Computed values

VGaAl2 [I4/mmm, tetragonal]; r²SCAN; bulk modulus 132 GPa